LDA run on BaGaSb (No. 156) finished: lowest optical phonon at the zone centre (negative if imaginary) = 104.5 cm⁻¹
PBEsol run on Na2NiBr5 (No. 107) finished: lowest optical phonon at the zone centre (negative if imaginary) = -37.78 cm⁻¹
HSE12 run on Rb4Li2BiSb (No. 38), +1.5% uniaxial strain along [001] finished: lowest optical phonon at the zone centre (negative if imaginary) = 42.30 cm⁻¹
HSE06 run on Zr2Ta2SiGe (No. 74) finished: lowest optical phonon at the zone centre (negative if imaginary) = 64.07 cm⁻¹
PBEsol run on YNbN2 (P63/mmc), +4.5% biaxial strain in the (0001) plane finished: lowest optical phonon at the zone centre (negative if imaginary) = 108.0 cm⁻¹
SevenNet-0 (machine-learned potential) run on delta-WN (P-6m2), +1% biaxial strain in the (10-10) plane finished: lowest optical phonon at the zone centre (negative if imaginary) = 263.6 cm⁻¹
PBEsol run on CaO3 (Aea2), +0.5% biaxial strain in the (001) plane finished: lowest optical phonon at the zone centre (negative if imaginary) = 87.61 cm⁻¹, mean electronic relative permittivity = 3.273, long-wavelength refractive index (mean over directions) = 1.809
MACE-MPA-0+D3(BJ) (machine-learned potential) run on Ge3Ga3Sb3SeS2 (P31m), -2% uniaxial strain along [11-20] finished: lowest optical phonon at the zone centre (negative if imaginary) = 30.16 cm⁻¹
MACE-MPA-0 (machine-learned potential) run on IrWO4 (I41md) finished: lowest optical phonon at the zone centre (negative if imaginary) = 103.0 cm⁻¹
WC run on HfAuIn (No. 216) finished: lowest optical phonon at the zone centre (negative if imaginary) = 140.1 cm⁻¹
GFN1-xTB (tight binding) run on InAl5NAs5 (P3m1) finished: lowest optical phonon at the zone centre (negative if imaginary) = -42.37 cm⁻¹
PBEsol run on ZnZrF6 (R-3), +0.8% uniaxial strain along [0001] finished: lowest optical phonon at the zone centre (negative if imaginary) = 21.89 cm⁻¹, mean electronic relative permittivity = 2.232, long-wavelength refractive index (mean over directions) = 1.494, birefringence (extraordinary less ordinary index) = 0.004
r2SCAN run on In3Al2P5 (I-4m2), +2% biaxial strain in the (001) plane, other dimensions held finished: lowest optical phonon at the zone centre (negative if imaginary) = 60.27 cm⁻¹, mean electronic relative permittivity = 8.820, long-wavelength refractive index (mean over directions) = 2.970
r2SCAN run on CoAu5 (No. 65) (remark: not the ground state) finished: lowest optical phonon at the zone centre (negative if imaginary) = 46.63 cm⁻¹
PBEsol run on Zr3RhPd2Al3 (P-62m) finished: lowest optical phonon at the zone centre (negative if imaginary) = 109.5 cm⁻¹
PBEsol run on RbCuSeTe2 (No. 15) finished: lowest optical phonon at the zone centre (negative if imaginary) = 26.54 cm⁻¹